Calculations on CsSbCl$_{4}$ (C2/m, monoclinic) with r2SCAN+rVV10 shifted to the HSE06 gap yield a photon energy hν at the 1 per micron onset of direct absorption of 4.64 eV, a calculated onset energy in excess of the band gap E$_{g}$ of 0.24 eV, a photon energy hν at the 10 per micron onset of direct absorption of 4.66 eV, an α$_{direct}$ at λ = 589 nm of 0.00 per μm and a limiting efficiency of a 0.5-micrometre-thick solar cell based on the direct absorption spectrum of 0.0 %.
Calculations on ThSi2-type YSi$_{2}$ (T = 300 K) with DFT (r2SCAN) (remark: metallic, and in good metals electrons carry most of the heat; the lattice part leaves out scattering by electrons, so may be too high) yield a PBEsol Wiedemann-Franz electronic thermal conductivity κ$_{el}$ at 300 K of 27 W/mK, a lattice thermal conductivity along the a axis of 3.5 W/mK, a lattice thermal conductivity along the b axis of 3.5 W/mK and a lattice part of the thermal conductivity along c of 2.0 W/mK.
With DFT (PBEsol), we obtain for the yttrium tin bismuth sulfide Y$_{4}$SnBiS$_{2}$ (P2/m, monoclinic) (remark: without LO-TO splitting) a maximum zone-center phonon frequency (no LO-TO splitting) of 261 1/cm.
With DFT (r2SCAN), we obtain for the hafnium palladium germanide HfPd$_{6}$Ge (Cmmm, orthorhombic) an intensity reflection coefficient at 450 nm of 60 %, an intensity reflection coefficient at 550 nm of 56 %, an intensity reflection coefficient at 633 nm of 57 % and an intensity reflection coefficient at 650 nm of 57 %.
Calculations on Pd$_{9}$Te$_{16}$N$_{2}$ (P1, triclinic) (middle dopant pair) with N12 yield a DOS within ~0.4 eV of E$_{F}$ of 0.484 states/eV per atom.
Calculations on CaZn2Sn2 (C2/m) with DFT (r2SCAN) yield a Zn NQCC (absolute value) of 6.87 MHz, a Zn NQR frequency ν$_{NQR}$ (highest line) of 1.84 MHz, a principal EFG component V$_{zz}$ at the Sn site of 10.8 ×10²¹ V/m² and an electric field gradient asymmetry η at the tin nucleus of 0.68.
With DFT (PBEsol), we obtain for YCrO4 (I41/amd) an orientation-averaged shear modulus G of 46.7 GPa, an isotropic Young's modulus of 126 GPa, a ν$_{iso}$ of 0.347, an elastic stiffness constant C$_{11}$ of 230 GPa, an elastic stiffness constant C$_{12}$ of 58.7 GPa and an elastic stiffness constant C$_{13}$ of 90.9 GPa.
Calculations on the Mg-Co-Ir-Sn compound MgCoIrSn (F$\bar{4}$3m, cubic) with DFT (r2SCAN) yield a DOS(E$_{F}$) (with SOC) of 0.25 per eV per atom.
With r2SCAN+rVV10, we obtain for monoclinic LuOF a net magnetization of 0.00 μB/atom.
Calculations on CaLaCu (Cmcm) with DFT (r2SCAN) yield a 400–700 nm absorption cross section per volume of a sphere in water in the small-particle limit of 37 μm²/μm³ and a 700–1350 nm absorption cross section per volume of a sphere in water in the small-particle limit of 5.7 μm²/μm³.
Calculations on P8SeS3 (Cm) with PET-MAD-S 1.6+D3(BJ) (machine-learned potential) yield a VRH shear modulus G of 27.49 GPa, a VRH-averaged elastic modulus E of 63.13 GPa, a largest normal-mode wavenumber at the simulation cell's Brillouin-zone center of 457.7 1/cm, a mixing energy relative to P$_{2}$Se and P$_{2}$S in the P21/m structure of 0.299 meV/atom and a Poisson's ratio (Voigt–Reuss–Hill average) of 0.148.
Calculations on KYVCl6 (P-31c) with r2SCAN+U+rVV10 yield an effective mass of holes in the a–b plane of 44 mₑ and an effective mass of holes in the c direction of 48 mₑ.
Calculations on ZnFeTi(PO$_{4}$)$_{3}$ (R3c, rhombohedral) with hybrid DFT (HSE06) yield a calculated energy band gap of 4.16 eV.
With DFT (r2SCAN), we obtain for the potassium palladium fluoride KPdF$_{4}$ (Cmcm, orthorhombic) a heat of formation of -2.08 eV atom⁻¹.
With DFT (r2SCAN), we obtain for the Pt-Cu-Li compound Pt$_{2}$CuLi (Fm$\bar{3}$m, cubic) (using the Pt$_{2}$CuZn cell parameters) a DOS within ~0.2 eV of E$_{F}$ of 0.675 states/eV per atom, a mean Fermi speed of 3.958 10⁵ m/s, a direction-averaged Drude plasma frequency of 5.742 eV and a ρ × λ (directional average) of 8.975 10⁻¹⁶ Ω m².
With r2SCAN+rVV10, we obtain for C$_{13}$H$_{12}$N$_{4}$O$_{2}$ (P$\bar{1}$, triclinic) a nearest-neighbour bond length d(H–N) of 1.01 Å, a nearest-neighbour bond length d(C–H) of 1.08 Å, a nearest-neighbour bond length d(C–N) of 1.16 Å, a nearest-neighbour bond length d(C–O) of 1.23 Å and a minimum C–C interatomic distance of 1.38 Å.
With DFT (LDA), we obtain for the lanthanum platinum bismuth oxide LaPtBiO$_{6}$ (P312, trigonal) a VRH shear modulus G of 49.72 GPa, a VRH-averaged elastic modulus E of 133.5 GPa, an elastic stiffness constant C$_{11}$ of 237.6 GPa, an elastic stiffness constant C$_{12}$ of 134.6 GPa and an elastic stiffness constant C$_{13}$ of 110.7 GPa.
Calculations on a vacant O site in rhombohedral alite (Ca$_{3}$SiO$_{5}$) (site at 0 0 0.94, multiplicity 3, Wyckoff letter a) with DD-RSH-CAM (remark: further charges may be stable; The perfect crystal gains by a distortion that a defect or a carrier set off in another calculation, so it is probably unstable at 0 K, and these numbers are for the undistorted form) yield a (1+/2+) double donor level above the valence band of 4.51 eV, a (1+/2+) double donor level below the conduction band of 2.15 eV, a (0/1+) donor level above the valence band of 5.70 eV and a (0/1+) donor level below the conduction band of 0.96 eV.
Calculations on BaIn$_{2}$Te$_{2}$S$_{2}$ (Cccm, orthorhombic) (T = 600 K) with r2SCAN+rVV10 yield a cubic anharmonicity of the forces at classical thermal amplitudes as a percentage of the harmonic term of 28, a % of heat-carrying phonon scattering from 4ph processes of 22 and a coherences' conductivity κ$_{C}$ as a percentage of total lattice thermal conductivity of 18.
With DFT (r2SCAN), we obtain for SrBi$_{6}$O$_{4}$(PO$_{4}$)$_{4}$ (P$\bar{1}$, triclinic) (remark: without LO-TO splitting) a maximum zone-center phonon frequency (no LO-TO splitting) of 1058 1/cm.
Calculations on CsYCuBr5 (C2/c) with r2SCAN+rVV10 shifted to the HSE06 gap yield a principal index of refraction at λ = 589 nm with vibration direction 27° from c of 1.84, a real part of the refractive index at 589 nm with the electric field 48° off the a axis of 1.89 and a n$_{b}$(589 nm) of 1.90.
With r2SCAN with HSE06 band edges, we obtain for the Cd self-interstitial in cadmium beryllium selenide CdBe$_{2}$Se$_{3}$ (Fdd2, orthorhombic) a zero-phonon line for hole capture in charge state +1 of 1.73 eV, a Franck–Condon relaxation energy on hole trapping by the +1 charge state of 0.37 eV, an emission peak energy for radiative hole capture in charge state +1 of 1.36 eV and an emission linewidth at 300 K for hole capture by the +1 charge state of 0.36 eV.
With DFT (r2SCAN), we obtain for the yttrium hafnium nitride Y$_{5}$Hf$_{3}$N$_{8}$ (R$\bar{3}$m, rhombohedral) a K$_{0}$ of 209 GPa.
With r2SCAN+rVV10, we obtain for In(001) grown on TaP(001) a d$_{min}$ (film–substrate) of 2.98 Å and a contact potential difference (CPD) of -0.543 eV.